First-principles data

HfTeSe (space group P3m1); r2SCAN+D4; net magnetic moment μ: 0.00 μB per atom
NaGaS (space group C2/m); r²SCAN; enthalpy of formation: -0.90 eV per atom
CaY2SnTe2 (space group P-3m1); r²SCAN; net magnetic moment μ: 0.00 μB per atom
Zn5S2Se2Te (space group I-4m2); SCAN; calculated minimum direct band gap: 1.555 eV
SrSbS2I (space group P2_12_12_1); r2SCAN+rVV10; net magnetic moment μ: 0.00 μB per atom
Li2CeI2Cl4 (space group C2/m); HSE06; calculated smallest valence-to-conduction band separation at the same k-point: 2.04 eV
NaYSe2 (space group R-3m); HSE06@PBE; calculated energy gap: 2.76 eV
MgS (space group P6_3/mmc); HSE06; calculated smallest valence-to-conduction band separation at the same k-point: 4.00 eV
Hf5SnC3S (space group R3m); r²SCAN; volumetric mass density: 11.64 g/cm3; formation energy with respect to competing phases: 8 meV/atom; energy of cohesion: 7.24 eV per atom; total density of states (TDOS) at EF: 0.22 per eV per atom
In2GaAsSb2 (space group I-4m2), same cell size and shape as In2AlAsSb2; LDA; calculated energy gap: 0.00 eV
EuSe (space group Fm-3m); PBE; net magnetic moment μ: 3.50 μB per atom; vs lab value: saturation moment per atom 3.35 μB (NaCl type, 0 K, ferromagnetic state in applied field)
CsAc2CuSeS3 (space group Cmcm); HSE06; calculated energy gap: 2.34 eV
La2UC2 (space group P-3m1); r2SCAN+rVV10; volumetric mass density: 8.17 g/cm3; formation energy with respect to competing phases: 22 meV/atom; energy of cohesion: 6.21 eV per atom; total density of states (TDOS) at EF: 0.47 per eV per atom
Sc2GaC2 (space group I4/mmm); r²SCAN; volumetric mass density: 4.438 g/cm3; mean nearest-neighbour distance: 2.039 Å; a: 3.345 Å; c-axis lattice parameter: 12.28 Å; mean distance between the gallium site and the 2 closest atoms: 1.911 Å
BeAlB2 (space group R3m); r²SCAN; net magnetic moment μ: 0.00 μB per atom
Zr3N4 (space group R-3m); r2SCAN+rVV10 (remark: without LO-TO splitting); ω_max(Γ): 689 1/cm
4H-Ge (space group P6_3/mmc), +2.25% (0001) biaxial strain, out-of-plane dimension fixed; PBE; frequency of the lowest Γ-point optical mode (negative values denote imaginary frequencies): 45.61 1/cm
HgCd2S2Se (space group P3m1), -0.8% biaxial strain in the (0001) plane; PBEsol; strain energy: 1.101 meV/atom; direction-averaged in-plane stress σip (positive for tension): -0.760 GPa
LiY2Ti2O5S2 (space group Immm); r²SCAN; minimum plasma energy over polarizations: 0.27 eV; α_sol (flat surface): 79 %; plasmonic figure of merit −ε′/ε″ at 633 nm: 0.00; power reflection coefficient at 633 nm: 13 %; luminous transmittance in daylight (10 nm film): 93 %; difference in reflectivity between polarization directions at a wavelength of 633 nm: 3 points
Mn2C (space group Pnnm), transition: Curie; PBE linear response; Curie-Weiss temperature from linear response: 773 K
CsCaAs (space group P4/nmm); r2SCAN+rVV10; cell volume per atom: 36.3 Å³ per atom
cristobalite-type BAsO4, +1% (001) biaxial strain; GW (G0W0@PBEsol); calculated energy gap: 7.68 eV
Ga2NAs (space group P3m1), (11-20) surface, 5.4 Å film; PBEsol; calculated energy gap: 0.77 eV
β-Si3N4 (space group P63/m), started as P63; r²SCAN; calculated minimum direct band gap: 5.197 eV; vs lab value: Si3N4 (c (cubic), Fd-3m): band gap 4.8 eV
MnBr2·2H2O (space group C2/m); r2SCAN+rVV10; calculated smallest valence-to-conduction band separation at the same k-point: 3.45 eV
HfAuAl (space group Pnma); a learned potential, at 300 K with vibrations, on a structure that the potential relaxed and DFT didn't; mean atomic volume at T = 300 K from a machine-learned force field with lattice vibrations: 17.94 Å³ per atom
Nb2VO4 (space group P-3m1); r²SCAN; net magnetic moment μ: 0.00 μB per atom
CsLi3F4 (space group Pm-3m); r2SCAN+D4; calculated energy gap: 4.07 eV
TaIrTe4 (space group Pmn21), sheet, 1 layer; PET-OMAD-S+D3(BJ) (machine-learned potential); cleavage energy: 0.97 J/m^2
PtSnS (space group P213); G0W0@r2SCAN (with r2SCAN's spin-orbit coupling added); calculated direct bandgap Eg,dir (G0W0 with SOC): 1.42 eV; calculated direct QP gap minus fundamental QP gap (G_0W_0, SOC included): 0.29 eV
NaAlS2 (space group R-3m); DD-r2SCANH; Eg^dir − Eg (DD-r2SCANH): 0.55 eV
SrSbO2Cl (space group Cmmm); r2SCAN+rVV10; enthalpy of formation: -2.31 eV per atom